Calculated properties

Q: What does r2SCAN meta-GGA give for the (Sn_Ge + P_Ge) complex in α-germanium?
A: The complex binding energy for (P_Ge-Sn_Ge)⁺ formed from P_Ge⁺ + Sn_Ge⁰ (positive if bound) is 0.16 eV.

Q: What does HSE06 hybrid DFT give for the (Na_Mg + Li_Mg) complex in cubic magnesium oxide (MgO) [Fm-3m]?
A: The complex binding energy for (Li_Mg-Na_Mg)⁰ formed from Li_Mg⁰ + Na_Mg⁰ (positive if bound) is 0.51 eV, the complex binding energy for (Li_Mg-Na_Mg)⁻ formed from Li_Mg⁰ + Na_Mg⁻ (positive if bound) is 0.20 eV and the complex binding energy for (Li_Mg-Na_Mg)²⁻ formed from Li_Mg⁻ + Na_Mg⁻ (positive if bound) is -0.46 eV.